compound  symmetry  theory  mean distance from the Se site to its 2 nearest neighbours [Å]
C4H9PO4Se  Pc  HSE06+D3  1.936